Simulation summary

According to derived from the RPA on the spins' coupling (on r²SCAN+U's orbitals), CrO(PO₄) (space group Ama2, no. 40) has an E_FM − E_AFM for the lowest antiparallel configuration (RPA) of 11 meV per magnetic atom. At the derived from the RPA on the spins' coupling (on r²SCAN+U's orbitals) level, orthorhombic lanthanum ferrite (space group Pnma, no. 62) shows an E_FM − E_AFM for the lowest antiparallel configuration (RPA) of 210 meV per magnetic atom.